Calculations on AlHfC2 in P4/mmm, No. 123 (+2.4% strain along [001], no Poisson relaxation) with HISS yield a lowest optical-branch frequency at the BZ center (negative for an imaginary mode) of 185.4 cm⁻¹.
With r2SCAN+rVV10, we obtain for Co2GeTa4Se12 in C2/m, No. 12 a density of states at the Fermi level of 0.13 per eV per atom.
Calculations on Nb4N5(100)/HfSiO4(101) with r2SCAN+rVV10 (remark: this method failed a lab check: work of separation) yield a W_sep of 1.59 J/m2.
With r2SCAN, we obtain for Au2Sc7S2 in Imm2, No. 44 a shear modulus of 42.7 GPa, a Young's modulus of elasticity of 110 GPa, a Poisson ratio (ν) of 0.29, a theoretical density of 5.76 g/cm^3, a K of 88.7 GPa and a universal anisotropy factor AU of 0.39.
With r2SCAN+rVV10 with HSE06 band edges, we obtain for the OsAs2(010)/Si3Ge(112) [diamond structure (110)] heterojunction, fit 2 a VBM of OsAs2 relative to Si3Ge of -0.849 eV and a CBM of OsAs2 relative to Si3Ge of -0.420 eV.
Calculations on IrSc2O6 in P4_2/mnm, No. 136 with r2SCAN (remark: may be too low, without LO-TO splitting) yield a phonon cut-off frequency ν_max of 785 cm⁻¹.
Calculations on Sn3SrSb4 in Pnma, No. 62 with r2SCAN+rVV10 yield a shear modulus of 22.3 GPa, a Young's modulus of elasticity of 55.2 GPa, a Poisson ratio (ν) of 0.24, a theoretical density of 6.02 g/cm^3, a K of 33.9 GPa and a universal anisotropy factor AU of 0.22.
Calculations on p-type carriers in erbium oxyselenide in P-3m1, No. 164 with r2SCAN + SOC yield a highest power factor normalised by the relaxation time at 300 K of 5.8 ×10¹⁰ W/(m K² s), a highest power factor normalised by the relaxation time at 600 K of 14 ×10¹⁰ W/(m K² s) and a highest power factor normalised by the relaxation time at 900 K of 28 ×10¹⁰ W/(m K² s).